{"formula": "AlGa4Mg3", "sg": "Pmma, #51", "xc": "r²SCAN", "remark": "metallic, and in good metals electrons carry most of the heat", "ratio of bulk to shear moduli (K/G)": 3.60, "longitudinal sound velocity [km s⁻¹]": 4.22, "shear wave velocity [km s⁻¹]": 1.90, "mean sound velocity vm [km s⁻¹]": 2.14, "Debye characteristic temperature [K]": 243, "minimum phonon thermal conductivity [W/mK]": 0.65}